Calculated properties

Task: estimate the DFT (r2SCAN) result for AgCuHgGeTe₄ in I4̄, #82.
Answer: average volume per atom 30.4 Å^3/atom

Q: What does r²SCAN shifted to the HSE06 gap give for Li₂CuPdCl₆ in P1, #1?
A: The refractive index at 589 nm in a direction 36° from the b axis is 2.20, the refractive index at 589 nm in a direction 54° from the b axis is 2.53 and the refractive index at 31° from [001] at a wavelength of 589 nm is 3.17.